DFT results

When NaMgBr₃ (P6̄c2, No. 188) is calculated with r2SCAN+rVV10, the electron effective mass is 0.32 m_e.
When Rb₂AuGaH₆ (Cm, No. 8) is calculated with r²SCAN, the electron effective mass is 1.10 m_e.
When Li₃CuAt₄ (I4̄2m, No. 121) is calculated with r2SCAN+rVV10, the electron effective mass is 0.23 m_e.
We ran revTPSS on Cs₂InSb (Amm2, No. 38) (remark: doubtful) and found that its electron effective mass is 0.48 m_e.
When MgB₇ (Imma, No. 74) is calculated with r²SCAN, the electron effective mass is 0.62 m_e.
When CaPb₂Te₃ (Immm, No. 71) (using the CaSn₂Te₃ cell parameters) is calculated with r²SCAN, the electron effective mass is 0.16 m_e.
We ran r2SCAN+rVV10 on C₁₃H₂₀BrNO₄ (P1̄, No. 2) and found that its electron effective mass is 7.40 m_e.
We ran r²SCAN on LiNpVO₆ (P1̄, No. 2) and found that its electron effective mass is 5.90 m_e.
When C₁₇H₁₃AgClN₃O₄S (P1̄, No. 2) is calculated with r2SCAN+rVV10, the electron effective mass is 1.40 m_e.
When Cu₂ZrS₃ (C2/m, No. 12) is calculated with r²SCAN, the electron effective mass is 0.82 m_e.
We ran r2SCAN+U on Be₃Mn₄Ge₃O₁₂Se (P4̄3n, No. 218) and found that its electron effective mass is 0.41 m_e.
We ran r²SCAN on Ba₄Cu₂O₇ (P2₁/c, No. 14) and found that its electron effective mass is 7.50 m_e.
We ran r²SCAN on SrTiGeO₅ (C2/c, No. 15) and found that its electron effective mass is 1.40 m_e.
We ran PBEsol on PbBeZn₂S₄ (P3m1, No. 156) and found that its electron effective mass is 0.92 m_e.
We ran r²SCAN on CsRb₂GaO₃ (C2/m, No. 12) and found that its electron effective mass is 0.39 m_e.
We ran r2SCAN+rVV10 on SnBr₂ (Pnma, No. 62) and found that its electron effective mass is 0.57 m_e.